Computed values

Q: What does r2SCAN+rVV10 give for the NaCl-type ThP(100)/orthorhombic NiGe(011) interface?
A: The work of separation is 1.72 J/m², the shortest distance across is 2.35 Å and the contact potential is -1.92 eV.

Q: What does r²SCAN give for HgB$_{4}$O$_{6}$F$_{2}$ (P$\bar{1}$)?
A: The electrons per atom (filled shells, F 2p) is 5.6 and the band centre from the valence band top (filled shells, F 2p) is -3.27 eV.

Q: What does r2SCAN shifted to the HSE06 gap give for CdGe$_{2}$O$_{5}$ (P$\bar{1}$)?
A: The refractive index at 589 nm (at 53° from b) is 1.90, the refractive index at 589 nm (at 43° from c) is 1.93 and the refractive index at 589 nm (at 40° from a) is 1.95.

Q: What does r²SCAN give for AuAg$_{3}$Ba$_{4}$ (Pm)?
A: The elastic constant (C11) is 35.6 GPa, the elastic constant (C12) is 19.9 GPa, the elastic constant (C13) is 16.8 GPa, the elastic constant (C22) is 44.3 GPa, the elastic constant (C23) is 21.8 GPa and the elastic constant (C33) is 40.2 GPa.

Task: estimate the r2SCAN with spin–orbit coupling result for p-type transport in InBiS (C2/m) (remark: The undoped crystal's own electrons and holes change the coefficient by 10 μV/K or more up to 10¹⁹ per cm³ at 600 K and up to 10¹⁹ at 900 K, and the second set's often at heavier doping and lower temperature too. Those values hang on the gap, and on giving electrons and holes the same relaxation time. r2SCAN usually makes a gap too narrow. HSE06 gives these bands a gap of 0.41 eV).
Answer: Seebeck coefficient at 300 K (doping 1e+18 per cm³) 462 μV/K, Seebeck coefficient at 300 K (doping 1e+19 per cm³) 272 μV/K, Seebeck coefficient at 300 K (doping 1e+20 per cm³) 114 μV/K and Seebeck coefficient at 300 K (doping 1e+21 per cm³) 19 μV/K

Q: What does r2SCAN+rVV10 give for CsCmTe$_{4}$ (P4/nbm)?
A: The energy above hull is 0.0 meV/atom, the cohesive energy is 3.58 eV/atom, the density is 6.57 g/cm³, the net moment is 0.00 μB per formula unit and the formation energy with spin-orbit coupling is -1.073 eV/atom.

Task: estimate the r2SCAN+rVV10 result for a dilute Al impurity in 1T-VSe$_{2}$ (remark: it replaces V; with a chemical potential of -2.55 eV for the replaced atom).
Answer: heat of solution from its element -1.89 eV

Q: What does r²SCAN give for GaCuMn (P6$_{3}$/mmc)?
A: The formation energy is -0.19 eV/atom.

Task: estimate the r²SCAN result for Ga$_{3}$Pt$_{2}$MgCa$_{2}$ (Cm).
Answer: interband ε2 (0.5 eV) 80, interband ε2 (0.75 eV) 42, interband ε2 (1 eV) 30, interband ε2 (1.25 eV) 23, interband ε2 (1.5 eV) 23 and interband ε2 (2 eV) 10

Task: estimate the r²SCAN result for Ga$_{4}$Ag$_{4}$Mg (C2/m).
Answer: interband ε2 (3 eV) 9.4 and interband ε2 (5 eV) 3.4

Q: What does r2SCAN with HSE06 band edges give for interstitial Ge (Ge$_{\mathrm{i}}$) in Sr$_{2}$Ge$_{3}$O$_{8}$ (C2/m) (growth conditions most conducive to defect formation)?
A: The formation energy with Fermi level at valence band top (charge +4) is -7.98 eV, the formation energy with Fermi level at valence band top (charge +3) is -4.35 eV, the formation energy with Fermi level at valence band top (charge 0) is 4.80 eV, the formation energy with Fermi level at valence band top (charge -1) is 8.84 eV and the formation energy with Fermi level at valence band top (charge -2) is 12.69 eV.

Task: estimate the HSE06 with spin–orbit coupling result for holes in Ba3SrO4 (Pm-3m).
Answer: Seebeck coefficient at 600 K (doping 1e+18 per cm³) 746 μV/K, Seebeck coefficient at 600 K (doping 1e+19 per cm³) 548 μV/K, Seebeck coefficient at 600 K (doping 1e+20 per cm³) 354 μV/K and Seebeck coefficient at 600 K (doping 1e+21 per cm³) 177 μV/K

Task: estimate the r2SCAN+U and HSE06 result for Fe$_{2}$Sr$_{3}$TeO$_{9}$ (P$\bar{3}$c1) (remark: has imaginary modes).
Answer: static dielectric constant 22.7

Task: estimate the r²SCAN result for ZnCu$_{3}$S$_{4}$ (P$\bar{4}$3m).
Answer: bulk modulus 88 GPa

Task: estimate the r²SCAN result for Cs$_{3}$YP$_{2}$O$_{8}$ (P2$_{1}$).
Answer: electrons per atom (filled shells, O 2p) 5.1 and band centre from the valence band top (filled shells, O 2p) -2.19 eV

Task: estimate the r2SCAN+rVV10 with HSE06 band edges result for cubic ZnS(110) on a γ-KNO$_{3}$(11$\bar{2}$0) substrate.
Answer: valence offset (film less substrate) 2.14 eV and conduction offset (film less substrate) 0.49 eV

Q: What does r²SCAN give for La$_{2}$CaF$_{8}$ (C2/m) (at a temperature of 300 K)?
A: The frequency below which heat is carried in 100 nm grains (50%) is 62 cm-1 and the frequency below which heat is carried in 100 nm grains (90%) is 206 cm-1.

Q: What does HSE06 give for PtWHf$_{2}$ (P4/mmm) (remark: without LO-TO splitting)?
A: The highest zone-center phonon is 182 cm-1.

Q: What does r2SCAN+rVV10 with HSE06 band edges give for substitutional Hf on the Sm site (Hf$_{\mathrm{Sm}}$) in SmNa$_{3}$Br$_{6}$ (R$\bar{3}$) (growth conditions most conducive to defect formation)?
A: The formation energy with Fermi level at valence band top (charge +1) is -3.17 eV, the formation energy with Fermi level at valence band top (charge 0) is 0.73 eV and the formation energy with Fermi level at valence band top (charge -1) is 6.02 eV.

Task: estimate the r2SCAN with HSE06 band edges result for Cd vacancy in Cu2CdSiTe2S2 (Fmm2) (in the growth that favours it most).
Answer: formation energy with Fermi level at valence band top (charge 0) 1.28 eV, formation energy with Fermi level at valence band top (charge -1) 1.33 eV and formation energy with Fermi level at valence band top (charge -2) 1.54 eV

Q: What does r2SCAN+rVV10 give for PbS$_{2}$ (Pa$\bar{3}$)?
A: The nearest neighbours (S–S) is 2.08 Å and the nearest neighbours (Pb–S) is 2.97 Å.

Task: estimate the r2SCAN+rVV10 result for Ba2AuTe3 (Cmcm).
Answer: plasma frequency 1.61 eV, rms Fermi velocity 2.93 ×10⁵ m/s, resistivity times mean free path 56.3 ×10⁻¹⁶ Ω m², lowest plasma frequency 1.01 eV, highest plasma frequency 2.35 eV and resistivity times mean free path along best axis 27.2 ×10⁻¹⁶ Ω m²

Task: estimate the r²SCAN result for AlGa$_{3}$In$_{4}$P$_{8}$ (P$\bar{4}$m2).
Answer: lowest optical phonon at the zone centre (negative if imaginary) 45.49 cm⁻¹, mean lattice thermal conductivity at 300 K 38.86 W/(m K), lattice thermal conductivity across the c axis at 300 K 44.82 W/(m K), lattice thermal conductivity along the c axis at 300 K 26.96 W/(m K) and mean lattice thermal conductivity at 300 K with a single isotope of each element 39.65 W/(m K)

Task: estimate the r²SCAN result for kyanite-type Al2GeO5 (P-1).
Answer: volume 9.7 Å³/atom

Task: estimate the HSE06 result for PaPdKS$_{3}$ (Cmcm).
Answer: calculated least direct gap 1.71 eV, calculated band gap with spin-orbit coupling 1.40 eV and calculated least direct gap with spin-orbit coupling 1.54 eV

Task: estimate the HSE06 result for B$_{\mathrm{i}}$ diffusion in tetragonal SnO (P4/nmm) (+1 charge state) (remark: r2SCAN's barrier changed by +0.57 eV from the smaller supercell to the larger, so it may not be converged in the cell's size).
Answer: migration barrier (within the (0 0 1) plane) 1.30 eV

Q: What does r²SCAN give for Ni$_{7}$Co (Fm$\bar{3}$m) (under biaxial strain of -1.5% in the (001) plane)?
A: The reflectance at 589 nm is 67.72 %, the refractive index at 589 nm is 2.527, the extinction coefficient at 589 nm is 4.345, the refractive index at 193 nm is 1.621 and the extinction coefficient at 193 nm is 2.111.

Task: estimate the HSE06 result for AlInZn$_{3}$Se$_{6}$ (R3) (under biaxial strain of -1.5% in the (0001) plane).
Answer: lattice constant a 6.871 Å, lattice constant c 19.77 Å, density 5.004 g/cm³, mean distance to the nearest neighbour 2.419 Å, shortest distance from Zn to its first shell of neighbours 2.380 Å and longest distance from Zn to its first shell of neighbours 2.511 Å

Task: estimate the r2SCAN+rVV10 result for R3m Sb2TeSe2(0001) on Ibam Ba2ZnSb2(010).
Answer: work of separation 0.504 J/m², shortest distance across 3.52 Å and interface dipole 1.12 eV

Task: estimate the r²SCAN result for Ca4InGe (C2/c).
Answer: absorption of a small sphere in water (400 to 700 nm) 31 μm²/μm³ and absorption of a small sphere in water (700 to 1350 nm) 5.2 μm²/μm³

Task: estimate the r²SCAN result for Al$_{2}$GaPd$_{4}$La (R$\bar{3}$m).
Answer: formation energy -0.81 eV/atom

Q: What does HSE06 give for KNaO$_{6}$ (P$\bar{1}$)?
A: The sizes of the largest moments within atomic spheres (O) is 0.47 μB.